Simulation summary

r2SCAN+U predicts that CrV$_{2}$O$_{6}$ in C2/m has a Cr 3d partial density of states at the Fermi level per eV per Cr atom of 0.18, a V 3d partial density of states at the Fermi level per eV per V atom of 0.64 and an O 2p partial density of states at the Fermi level per eV per O atom of 0.075. mBEEF predicts that a Sb-for-Sn substitution (site 1 of 3) in TiFe$_{6}$Sn$_{6}$ in P6/mmm (substitution level 1/18) (remark: not the ground state; doubtful: it includes the strain energy of another functional's geometry) has a substitution energy E$_{sub}$ of 0.1 eV. r2SCAN gives TiTa$_{6}$WP$_{8}$ in Cmm2 a bulk modulus of 211 GPa. r2SCAN gives AgScSe2 in P-3m1 a bulk modulus of 69 GPa. HSE06 + SOC gives electrons in Sr(AsF6)F in P-1 a S at carrier concentration 1e+18 cm⁻³ and T = 900 K of -626 μV/K, a S at carrier concentration 1e+19 cm⁻³ and T = 900 K of -428 μV/K, a S at carrier concentration 1e+20 cm⁻³ and T = 900 K of -236 μV/K and a S at carrier concentration 1e+21 cm⁻³ and T = 900 K of -76 μV/K. r2SCAN+rVV10 predicts that K$_{4}$SiS$_{4}$ in P4$_{2}$/nmc has a calculated band gap of 3.4 eV. r2SCAN+U+rVV10 predicts that CsCoCrCl$_{6}$ in C2 has an electron effective mass m* of 19.00 m0. r2SCAN+rVV10 gives an orthorhombic CaPtO$_{3}$ (010)/rhombohedral RbTbSe$_{2}$ (0001) junction a work of interfacial separation of 1.81 J/m2, a shortest film–substrate distance of 2.53 Å and a potential step due to the interface dipole of 1.21 eV.